Task: estimate the r²SCAN+rVV10 result for hexagonal SrCu in P6_3/mmc.
Answer: cell volume (8 atoms) 244.9 Å³

Q: What does DFT-r2SCAN give for trigonal RbAlGeO4 in P31c?
A: The conventional cell volume (Z = 2) is 224.6 Å³.

Q: What does r²SCAN0 give for brannerite-type MgV2O6?
A: The volume of the conventional unit cell (Z = 2) is 202.1 Å³ and the volume per atom is 11.23 Å³.

Q: What does PET-OMAD-S (machine-learned potential) give for orthorhombic Pt2TeS in Fmmm?
A: The unit-cell volume is 708.1 Å³ and the number of formula units Z is 8.

Q: What does DFT-r2SCAN give for Fe6CoRh in I4/mmm?
A: The cell volume is 192.8 Å³ and the number of formula units Z is 2.

Task: estimate the DFT-r2SCAN result for trigonal MgCu8Sn3 in P3m1.
Answer: unit cell volume 178.1 Å³, number of formula units Z 1 and volume per atom 14.84 Å³

Q: What does PET-MAD-S 1.6+D3(BJ) (machine-learned potential) give for SrTeO4 in P2/c?
A: The unit-cell volume (12 atoms) is 172.6 Å³.

Task: estimate the r²SCAN+rVV10 result for orthorhombic CsAgSiAs2 in Cmme.
Answer: volume of the unit cell 570.6 Å³ and number of formula units Z 4

Q: What does WC give for ZnCN2 in R-3m?
A: The unit-cell volume (hexagonal axes) is 125.2 Å³ and the number of formula units Z is 3.

Q: What does DFT-PBEsol give for ScAuGe in P63mc?
A: The unit cell volume (6 atoms) is 109.2 Å³.

Q: What does PET-OMat-S (machine-learned potential) give for orthorhombic Se in Cmmm?
A: The cell volume V (2 atoms) is 45.57 Å³ and the volume per atom is 22.79 Å³.

Task: estimate the rMS-RPBEl result for tetragonal YSc2Pd3 in P4/mmm.
Answer: unit cell volume 115.6 Å³ and number of formula units Z 1

Q: What does DFT (LDA) give for hexagonal KNi2In9 in P6/mmm?
A: The unit cell volume (12 atoms) is 272.5 Å³.

Q: What does r²SCAN+U+rVV10 give for cubic Ni7O8 in Fm-3m?
A: The cell volume (60 atoms) is 565.8 Å³.

Task: estimate the DFT-PBE result for tetragonal Gd2ScCu in I4/mmm.
Answer: conventional cell volume 197.2 Å³ and number of atoms in the cell 8

Task: estimate the r²SCAN+D3(BJ)+SOC result for orthorhombic WMoGeSi3 in Cmcm.
Answer: volume of the conventional unit cell (24 atoms) 326.2 Å³ and volume per atom 13.59 Å³